Simulation summary

formula	space group	theory	optical absorption per unit volume of a small spherical particle in water between 400 and 700 nm [μm²/μm³]	optical absorption per unit volume of a small spherical particle in water between 700 and 1350 nm [μm²/μm³]
Zn₉Pd₆Ca₂	P6/mmm, hexagonal	DFT (r2SCAN)	26	4.3
Ba4Mg3Zn	P4/mmm	DFT (r2SCAN)	30	10
ZnZrBaAs₃	P2₁/m, monoclinic	r²SCAN+rVV10	16	7.2
AlCu₂MgLa	I4̄m2, tetragonal	DFT (r2SCAN)	23	5.6
IrZr₃Sc₃Te₂	P6̄2m, hexagonal	DFT (r2SCAN)	17	5.4
Pd2AgCd3	P4/mmm	DFT (r2SCAN)	31	2.2
SrZrNi2As2	P63/mmc	DFT (r2SCAN)	17	7.3
Th2Rh5Ge2	P4/mmm	DFT (r2SCAN)	15	3.8